{"formula": "CaMgPb", "sg": "No. 62", "xc": "DFT-r2SCAN", "quadrupole coupling size (Mg) [MHz]": 2.01, "highest NQR line (Mg) [MHz]": 0.572, "field gradient Vzz (Pb) [×10²¹ V/m²]": 18.3, "field gradient's asymmetry (Pb)": 0.15}
{"formula": "Sr6Ga2RuO12", "sg": "No. 12", "xc": "DFT-r2SCAN", "quadrupole coupling size (Ru) [MHz]": 128, "highest NQR line (Ru) [MHz]": 36.8}
{"formula": "3R-CaGe2", "xc": "DFT-r2SCAN", "quadrupole coupling size (Ge) [MHz]": 39.3, "highest NQR line (Ge) [MHz]": 6.56}
{"formula": "LaMn4Al8", "sg": "No. 139", "xc": "DFT-r2SCAN", "quadrupole coupling size (Mn) [MHz]": 26.2, "highest NQR line (Mn) [MHz]": 7.37}
{"formula": "C16H18OS", "sg": "No. 2", "xc": "r²SCAN+rVV10", "quadrupole coupling size (S) [MHz]": 30.9, "highest NQR line (S) [MHz]": 17.8}
{"formula": "La3NiCu", "sg": "No. 12", "xc": "DFT-r2SCAN", "quadrupole coupling size (Cu) [MHz]": 28.4, "highest NQR line (Cu) [MHz]": 14.2}
{"formula": "Zr2NiAs2", "sg": "No. 194", "xc": "DFT-r2SCAN", "quadrupole coupling size (Ni) [MHz]": 7.03, "highest NQR line (Ni) [MHz]": 3.51}
{"formula": "KGaGeTe3", "sg": "No. 63", "xc": "r²SCAN+rVV10", "quadrupole coupling size (Ga) [MHz]": 20.3, "highest NQR line (Ga) [MHz]": 10.4, "field gradient Vzz (Ge) [×10²¹ V/m²]": 1.43, "field gradient's asymmetry (Ge)": 0.39, "quadrupole coupling size (Ge) [MHz]": 6.80, "highest NQR line (Ge) [MHz]": 1.12}
{"formula": "ZnBeS2", "sg": "No. 122", "xc": "DFT-r2SCAN", "quadrupole coupling size (Be) [MHz]": 0.051, "highest NQR line (Be) [MHz]": 0.025, "field gradient Vzz (S) [×10²¹ V/m²]": -0.71, "field gradient's asymmetry (S)": 0.28, "quadrupole coupling size (S) [MHz]": 1.19, "highest NQR line (S) [MHz]": 0.602}
{"formula": "ZnScVO4", "sg": "No. 12", "xc": "r²SCAN+U", "quadrupole coupling size (V) [MHz]": 9.31, "highest NQR line (V) [MHz]": 1.90}
{"formula": "Cu2Cr3NbS8", "sg": "No. 53", "xc": "DFT-r2SCAN", "quadrupole coupling size (Nb) [MHz]": 9.55, "highest NQR line (Nb) [MHz]": 1.52}
{"formula": "MgV2Pd8", "sg": "C2/m", "xc": "DFT-r2SCAN", "quadrupole coupling size (V) [MHz]": 1.86, "highest NQR line (V) [MHz]": 0.395}
{"formula": "LiTaSiO5", "sg": "No. 14", "xc": "DFT-r2SCAN", "quadrupole coupling size (Ta) [MHz]": 704, "highest NQR line (Ta) [MHz]": 141, "field gradient Vzz (Si) [×10²¹ V/m²]": -1.09, "field gradient's asymmetry (Si)": 0.24}
{"formula": "LaMoB4", "sg": "No. 55", "xc": "DFT-r2SCAN", "quadrupole coupling size (Mo) [MHz]": 0.408, "highest NQR line (Mo) [MHz]": 0.118}
{"formula": "C2H6TeI2", "sg": "No. 15", "xc": "r²SCAN+rVV10", "quadrupole coupling size (I) [MHz]": 1017, "highest NQR line (I) [MHz]": 304}
{"formula": "LiNpSbS4", "sg": "Imma", "xc": "r²SCAN+rVV10", "quadrupole coupling size (Sb) [MHz]": 49.5, "highest NQR line (Sb) [MHz]": 13.2}